First-principles data

compound & symmetry & method & remark & result \\
\hline
BaF2 (barium fluoride) & P-62m & DFT (PBEsol) & - & cell volume V 155.6 Å³; number of formula units Z 3; volume per atom 17.29 Å³ \\
Fe3CuBi4Te4 & Pm & DFT (PBEsol) & not the ground state & cell volume V 350.0 Å³; number of atoms in the cell 12 \\